Simulation summary

tetragonal GaPd4Pt4 (space group I4/mmm, tetragonal) was studied in PBEsol+DMFT, where its largest local d moment surviving at long times in the paramagnet equals 0.059 Bohr magnetons, its max. instantaneous d moment equals 0.762 Bohr magnetons and its mass enhancement factor equals 1.046.